First-principles data

compound & symmetry & functional & heat capacity per unit mass at constant volume and 298 K [kJ/(kg K)] \\
\hline
monoclinic SbBO₃ & Cc & r2SCAN+rVV10 & 0.455 \\
orthorhombic CrYGeO₅ & Pbam & r2SCAN+U & 0.493 \\